First-principles data

With r2SCAN with HSE06 band edges, we obtain for a N vacancy defect (Vac_{N}) in Mg₃CaGeN₄ [Cm] (site 2a at 0.73 0 0.33, in equilibrium with the phases into which the crystal would decompose) (remark: further charges may be stable) an energy of defect formation with the Fermi level at the gap centre of 1.55 eV.